{"formula": "KUTiO5", "sg": "C2/c", "xc": "r²SCAN+U shifted to the HSE06 gap", "index of refraction at 589 nm along a principal axis tilted 8° from a": 1.91, "RI at 589 nm (along b)": 1.97, "refractive index (589 nm, nearly ⊥ ab plane)": 1.98}
{"formula": "MgCr3Am4O12", "sg": "P-1, No. 2", "xc": "HSE06 hybrid DFT", "calculated bandgap Eg for a single spin orientation [eV]": 4.54}
{"formula": "Cu2ZnAs2", "sg": "C2, No. 5", "xc": "r²SCAN+rVV10", "net spin moment [μB/atom]": 0.00}
{"formula": "Li8NbO6", "sg": "P-1, No. 2", "xc": "r2SCAN meta-GGA", "Pugh's ratio B/G": 1.56, "longitudinal sound velocity vL [km/s]": 7.88, "transverse sound velocity [km/s]": 4.63, "average sound speed v_avg [km/s]": 5.13, "Debye temperature θD [K]": 744, "glass limit of κ_lat [W m-1 K-1]": 2.3}
{"formula": "Ca2In5Bi", "sg": "Pbam, No. 55", "xc": "r2SCAN meta-GGA", "⟨V_Bader⟩(Ca) [Å³]": 14.7, "⟨V_Bader⟩(In) [Å³]": 29.6, "⟨V_Bader⟩(Bi) [Å³]": 36.6}
{"formula": "Na2Ag2NpTe4", "sg": "C2/m", "xc": "r²SCAN+rVV10 shifted to the HSE06 gap", "index of refraction at 589 nm along a principal axis tilted 18° from a": 2.65, "refractive index at 589 nm nearly normal to the ac plane": 2.83, "refractive index n for 589 nm light polarised at 9° to the c axis": 2.94}
{"formula": "RhNbO4", "sg": "I41md, No. 109", "case": "(100) surface plane, 10.1-Å-thick slab", "xc": "mBEEF", "remark": "doubtful: it includes the strain energy of another functional's geometry", "surface energy per unit area [J/m²]": 1.00}
{"formula": "RbBe2MoF8", "sg": "R-3, No. 148", "xc": "HSE06 hybrid DFT", "calculated band gap [eV]": 4.63}